HSE06 with spin–orbit coupling gives YBiSe₃ (space group P2₁/m) an intrinsic carrier density at 600 K of 2e+15 per cm³ and an intrinsic carrier density at 900 K of 1.2e+17 per cm³.
the study of adsorption in HSE06+D4 (starting from r²SCAN's structures) predicts that the (11-22) surface plane of Nb₅Ge₃C (space group P6₃/mcm) has an adsorption energy ΔE_H calculated with HSE06+D4 of -1.09 eV, an adsorption energy ΔE_N calculated with HSE06+D4 of -1.78 eV and an E_ads(H) − E_ads(N) (HSE06+D4) of 0.69 eV.